Calculations on Cs<sub>6</sub>OBr<sub>4</sub> [#167] with DFT (PBEsol) yield a volume of the conventional unit cell (hexagonal axes) of 2729 Å³, a number of atoms in the cell of 66 and a volume per atom of 41.35 Å³. With PBEsol+D3(BJ), we obtain for Bi<sub>2</sub>S<sub>3</sub> (bismuth sulfide) [#166] a volume of the conventional unit cell (hexagonal axes) of 363.6 Å³ and a number of formula units Z of 3. With DFT (r2SCAN), we obtain for Ta<sub>2</sub>SeS<sub>2</sub> [#11] a volume of the conventional unit cell (Z = 2) of 189.2 Å³. With DFT (PBEsol), we obtain for spinel CdFe<sub>2</sub>O<sub>4</sub> [#227] a volume of the conventional unit cell (56 atoms) of 583.0 Å³. Calculations on BaPo [#225] with DFT (r2SCAN) yield a volume of the conventional unit cell of 372.7 Å³, a number of formula units Z of 4 and a volume per atom of 46.59 Å³. With r2SCAN+rVV10, we obtain for BaPbHgCl6 [P-31c] a volume of the conventional unit cell (18 atoms) of 573.3 Å³. With DFT (PBEsol), we obtain for Sc6TeSSe [Cm] a volume of the conventional unit cell (18 atoms) of 368.9 Å³. With SevenNet-l3i5 (machine-learned potential), we obtain for HfTiO4 [P321] a volume of the conventional unit cell (12 atoms) of 315.1 Å³. Calculations on Sr2AuAg [P4/mmm] with DFT-LDA yield a volume of the conventional unit cell (4 atoms) of 104.5 Å³. With DFT (PBEsol), we obtain for PbY<sub>2</sub>O<sub>2</sub> (lead yttrium oxide) [#139] a volume of the conventional unit cell of 200.8 Å³, a number of atoms in the cell of 10 and a volume per atom of 20.08 Å³. Calculations on CsPtSn [F-43m] with DFT (r2SCAN) yield a volume of the conventional unit cell (Z = 16) of 1900 Å³. Calculations on ZrO<sub>2</sub> (zirconium oxide) [#61] with DFT (r2SCAN) yield a volume of the conventional unit cell of 321.0 Å³, a number of atoms in the cell of 24 and a volume per atom of 13.37 Å³.